Calculated properties

Q: What does PBE0 give for the N_{O}-N_{O} associate in cubic yttrium sesquioxide?
A: The E_bind for N_{O}⁺¹ + N_{O}⁺² ⇌ (N_{O}-N_{O})⁺³ (> 0 is attractive) is 4.21 eV, the E_bind for N_{O}⁰ + N_{O}⁺² ⇌ (N_{O}-N_{O})⁺² (> 0 is attractive) is 4.05 eV, the E_bind for N_{O}⁰ + N_{O}⁺¹ ⇌ (N_{O}-N_{O})⁺¹ (> 0 is attractive) is 3.07 eV and the E_bind for N_{O}⁻¹ + N_{O}⁻¹ ⇌ (N_{O}-N_{O})⁻² (> 0 is attractive) is -0.29 eV.

Task: estimate the r2SCAN result for La₂O₂(SeO₃) [#7].
Answer: electron eff. mass (19° off the (100) normal) 2.0 m0 and electron effective mass in a direction tilted 19 degrees from the c axis 3.6 m0

Q: What does HSE06 give for Cu-site Sm in Cu₆SnWS₈ [F-43m, #216] (remark: further charges may be stable; 4f levels left out)?
A: The E(+1/+2) - E_VBM is 0.66 eV, the E_CBM - E(+1/+2) is 0.94 eV, the E(0/+1) - E_VBM is 1.22 eV and the E_CBM - E(0/+1) is 0.39 eV.

Q: What does r2SCAN give for CoNi14As [Amm2]?
A: The resistivity–mean free path product along the worst axis is 13.8 ×10⁻¹⁶ Ω m² and the degree of transport spin polarisation is 45 %.

Task: estimate the PBEsol result for InNiSe₂ (indium nickel selenide) [#187].
Answer: atomic volume 21.1 Å³ per atom

Q: What does r2SCAN+rVV10 with HSE06 band edges give for C on Sb's site in InAlSb2 [P-4m2] (in the growth that favours it most)?
A: The defect formation energy of the 0 charge state for EF at the valence band edge is 2.75 eV and the defect formation energy of the -1 charge state for EF at the valence band edge is 2.78 eV.

Q: What does r2SCAN give for NaAgO (sodium silver oxide) [#139]?
A: The hydrostatic pressure coefficient of the energy gap is 12.5 meV/GPa, the calculated ∂Eg/∂(ln V) is -0.63 eV, the calculated rate of change of the minimum vertical gap with the natural logarithm of volume is -1.31 eV and the B is 50.0 GPa.

Task: estimate the r2SCAN result for NbVB [I4/mmm].
Answer: mean Bader atomic volume of niobium 13.7 Å^3, mean Bader atomic volume of vanadium 10.1 Å^3 and mean Bader atomic volume of boron 12.4 Å^3

Q: What does r2SCAN + SOC give for conduction electrons in lutetium orthoniobate [#13]?
A: The 900 K Seebeck coefficient when doped to 1e+18 carriers per cubic centimeter is -823 μV/K, the 900 K Seebeck coefficient when doped to 1e+19 carriers per cubic centimeter is -624 μV/K, the 900 K Seebeck coefficient when doped to 1e+20 carriers per cubic centimeter is -426 μV/K and the 900 K Seebeck coefficient when doped to 1e+21 carriers per cubic centimeter is -232 μV/K.

Task: estimate the r2SCAN result for the 119Sn Mössbauer spectrum of CaCu₂SnS₄ (calcium copper tin sulfide) [#121].
Answer: δ(Sn) relative to CaSnO₃ or SnO₂ 1.52 mm/s, electric quadrupole splitting at the tin nucleus 0.15 mm/s, EFG Vzz (Sn) -1.83 ×10²¹ V/m² and quadrupole asymmetry parameter for tin 0.00

Task: estimate the HSE06+D3(BJ) result for sulfur(VI) oxide [#114].
Answer: calculated smallest valence-to-conduction band gap at the same k-point 7.590 eV

Task: estimate the r2SCAN+rVV10 result for TlCdCl3 [Pnma].
Answer: EFG Vzz (Tl) -3.55 ×10²¹ V/m², quadrupole asymmetry parameter for thallium 0.21, EFG Vzz (Cd) 3.48 ×10²¹ V/m² and quadrupole asymmetry parameter for cadmium 0.80

Task: estimate the r2SCAN result for Ba₂In₃Ge₂ (barium indium germanide) [#12].
Answer: EFG Vzz (Ba) 4.42 ×10²¹ V/m², quadrupole asymmetry parameter for barium 0.80, magnitude of the Ba quadrupole coupling constant 25.2 MHz, highest pure quadrupole resonance frequency of barium 13.9 MHz, EFG Vzz (Ge) 5.93 ×10²¹ V/m² and quadrupole asymmetry parameter for germanium 0.59

Task: estimate the r2SCAN result for CaCeReH₆ (calcium cerium rhenium hydride) [#216].
Answer: effective valence band density of states (300 K) 2.7e+21 cm^-3, energy separation to the next valence band of the same spin 0.98 eV and absolute energy difference between the majority- and minority-spin VBMs 0.95 eV

Task: estimate the PBEsol result for La₃As₂Sb [#164].
Answer: E_form -1.43 eV per atom

Q: What does r2SCAN give for the (1 0 1) face of Ca-Pt-Ag compound Ca₂Pt₂Ag [#71] (half a layer of Ag termination above Ca)?
A: The workfunction is 3.07 eV.

Task: estimate the r2SCAN result for KSrVO4 [P212121].
Answer: E_form -2.88 eV per atom

Task: estimate the r2SCAN result for Ag₂GeS₂Te [#36] (under +4.5% shear between [010] and [001]).
Answer: minimum optical phonon frequency ω_min at the Γ point (imaginary modes negative) 24.42 1/cm

Q: What does CHGNet 0.3.0 (machine-learned potential) give for the Mn-Fe-Pt-Ni compound MnFePt₂Ni₄ [#25] (under biaxial strain of -0.8% in the (001) plane)?
A: The ΔE vs. the undeformed cell is 0.364 meV atom⁻¹ and the half-trace of the in-plane stress tensor (compression negative) is -0.689 GPa.

Task: estimate the r2SCAN result for lanthanum oxytelluride [#139].
Answer: bulk modulus K 72 GPa

Q: What does PET-OMAD-S (machine-learned potential) give for gallium(III) antimonide [#205] (under biaxial strain of +1.6% in the (111) plane)?
A: The ΔE vs. the undeformed cell is 3.585 meV atom⁻¹ and the half-trace of the in-plane stress tensor (compression negative) is 1.373 GPa.

Task: estimate the EAM (force field) result for the Ta-Co-Cu compound Ta₂Co₃Cu [#166] (under +2.25% shear between [0001] and [11̄00]).
Answer: minimum optical phonon frequency ω_min at the Γ point (imaginary modes negative) 55.94 1/cm

Task: estimate the r2SCAN+rVV10 result for BaSrCaBr₆ (barium strontium calcium bromide) [#163].
Answer: EFG Vzz (Ba) 2.00 ×10²¹ V/m², quadrupole asymmetry parameter for barium 0.00, magnitude of the Ba quadrupole coupling constant 11.4 MHz, highest pure quadrupole resonance frequency of barium 5.71 MHz, EFG Vzz (Sr) 1.18 ×10²¹ V/m² and quadrupole asymmetry parameter for strontium 0.00

Task: estimate the HSE06 result for Li_{Sr} in Sr₃GeO₅ [#130] (8f (0.06, 0.94, 0.25)) (remark: further charges may be stable).
Answer: E(−1/0) - E_VBM 0.85 eV and E_CBM - E(−1/0) 3.78 eV

Task: estimate the r2SCAN result for double perovskite NaLa₂RuO₆.
Answer: effective hole mass parallel to b 3.1 m0, hole effective mass at 12° from the a axis 6.5 m0 and effective hole mass along a direction tilted 12° from the normal to the a–b plane 19 m0

Task: estimate the PBEsol+DMFT result for the Ta-Mo compound Ta₃Mo [#63] (lattice parameters set to V₃Mo values).
Answer: largest persistent d-electron local moment in the paramagnet 0.000 μB, max. instantaneous d moment 1.694 μB and QP mass enhancement 1.017

Q: What does r2SCAN+rVV10 give for a CuAlSe₂(101) (I4̄2d)/CuInS₂(101) (I4̄2d) junction, lattice match 3?
A: The ideal work of adhesion is 0.68 J m-2, the shortest interatomic distance across the interface is 2.21 Å and the interfacial dipole is -0.45 eV.

Q: What does PBEsol+DMFT give for YTiBr₆ (yttrium titanium bromide) [#225]?
A: The largest persistent d-electron local moment in the paramagnet is 0.997 μB and the max. instantaneous d moment is 1.435 μB.

Task: estimate the r2SCAN result for As on Ge's site next to C on Ge's site in diamond-cubic Ge [Fd-3m].
Answer: E_bind for As_{Ge}⁺¹ + C_{Ge}⁰ ⇌ (As_{Ge}-C_{Ge})⁺¹ (> 0 is attractive) -0.37 eV

Q: What does r2SCAN give for SrGeS₂ [#26]?
A: The averaged Sr self-IFC is 80 N/m, the averaged Ge self-IFC is 116 N/m and the averaged S self-IFC is 94 N/m.

Task: estimate the LAK result for monoclinic copper monoxide [#15].
Answer: calculated band gap 0.77 eV

Task: estimate the r2SCAN result for Tutton salt Cs₂Zn(SO₄)₂·6H₂O.
Answer: electron effective mass mn* (density of states) 0.50 m0, effective conduction band density of states (300 K) 9e+18 cm^-3, CB1–CB2 separation 0.81 eV, hole eff. mass 25 m0, valence-band density-of-states effective mass 20 m0 and effective valence band density of states (300 K) 2.3e+21 cm^-3